| Compound | Symmetry | Case | Functional | Work function [eV] |
|---|---|---|---|---|
| Sr2HfTaO6 | P21/c | (010) surface | r²SCAN | 2.8 |